TaMo3Ga2C2 (P3m1) was studied in DFT-r2SCAN, where its density of states at the Fermi level equals 0.53 per eV per atom.
Within DFT-r2SCAN, Ga1 Mn3 Zr2 (No. 166) is found to have a density of states at the Fermi level of 0.71 per eV per atom.
Within DFT-r2SCAN, Al16 Rh7 Ti6 (No. 225) is found to have a density of states at the Fermi level of 0.54 per eV per atom.
Au4 La1 (No. 139) was studied in DFT-r2SCAN, where its density of states at the Fermi level equals 0.30 per eV per atom.
Within DFT-r2SCAN, Al1 Mg6 Sr2 (No. 12) is found to have a density of states at the Fermi level of 0.44 per eV per atom.
Ga1 Ir1 Zr2 (No. 11) was studied in DFT-r2SCAN, where its density of states at the Fermi level equals 0.53 per eV per atom.
Within DFT-r2SCAN, Au4 Ca2 Cu1 Ga3 (No. 115) is found to have a density of states at the Fermi level of 0.41 per eV per atom.